MACE-MPA-0 (machine-learned potential) gives Al2PAs [R3m] a unit cell volume (hexagonal axes) of 263.2 Å³ and a number of atoms in the cell of 12. r²SCAN gives hexagonal ZnS a volume of the unit cell (4 atoms) of 78.36 Å³ and a volume per atom of 19.59 Å³. GGA-PBEsol gives La2BCl [R-3m, #166] a volume of the unit cell (hexagonal axes, 12 atoms) of 292.5 Å³. r²SCAN predicts that CuCd2GaTe4 [I-42m, #121] has a volume of the unit cell (16 atoms) of 498.7 Å³ and a volume per atom of 31.17 Å³. r2SCAN+D4 predicts that C5H3N2Cl5 [P1, #1] has a volume of the conventional unit cell (15 atoms) of 236.1 Å³. MACE-MPA-0 (machine-learned potential) predicts that Sc2Cu9Ga [P4/mmm, #123] has a volume of the conventional unit cell of 166.9 Å³ and a number of formula units Z of 1. optB86b-vdW gives InAlN2 [P3m1, #156] a volume of the unit cell of 52.29 Å³ and a number of formula units Z of 1. HSE predicts that rock-salt ZnO [Fm-3m] has a conventional cell volume of 78.08 Å³ and a number of atoms in the cell of 8.